Calculated properties

Sr2Al2SiO7 (P2_1, no. 4) by r2SCAN => elastic stiffness C46 0.7 GPa
TiNiSi-type MnCoSi by r2SCAN => elastic stiffness C44 121 GPa, elastic stiffness C55 99.4 GPa, elastic stiffness C66 110 GPa